Simulation summary

According to r²SCAN, monoclinic FeMn₃B₄ in #6 has a unit cell volume (8 atoms) of 66.16 Å³.
According to GGA-PBE, BaNiO3-type TiBaS₃ has a unit cell volume (Z = 2) of 233.0 Å³.